DFT results

| crystal | symmetry | theory | result | observed |
|---|---|---|---|---|
| Tl2SnSTe2 | P3m1, No. 156 | LDA (VWN) | electronic density of states near the Fermi level (within about 0.2 eV) 0.597 states/eV per atom | - |
| 3C-SiC | F-43m, No. 216 | r2SCAN+rVV10 | ρ_calc 3.23 g/cc; energy relative to competing phases -324 meV atom⁻¹; cohesive energy 6.59 eV/atom | density 3.2 g/cm³ (3C, 300 K), cohesive energy 6.15 eV per atom (zincblende) |